Computed values

Formula & Symmetry & Method & Formation energy relative to the convex hull [meV/atom] & Cohesive energy [eV atom⁻¹] & Total density of states (TDOS) at E$_{F}$ [per eV per atom] & Bare electronic specific heat coefficient γ [mJ/(mol K²)] & D$_{calc}$ [g/cm3] & E$_{form}$ (SOC) [eV atom⁻¹] \\
\hline
YPt2CuGa & I-4m2 & DFT (r2SCAN) & 78 & 5.29 & 0.40 & 4.75 & 11.45 & -0.820 \\